compound; space group; system; functional; result; experiment
paratellurite (tellurium dioxide); -; -; r²SCAN; "density 5.87 g/cm³; energy above competing phases -63 meV/atom; cohesive energy 3.71 eV/atom"; density 5990 kg/m³ (tetragonal 422), cohesive energy 3.57 eV per atom (heats of formation)
Li2FeN2; Ibam; no spin; r²SCAN+rVV10; "density 3.43 g/cm³; cohesive energy 3.91 eV/atom; states at Fermi level 0.611 per eV per atom"; -
NiTi(BO3)2; R-3, no. 148; -; GGA-PBE; "density 4.07 g/cm³; energy above competing phases 60 meV/atom; cohesive energy 6.33 eV/atom"; -
ScCuSn; R3m; -; GGA-PBE; "density 6.36 g/cm³; energy above competing phases 12 meV/atom; cohesive energy 4.14 eV/atom; states at Fermi level 0.18 per eV per atom"; -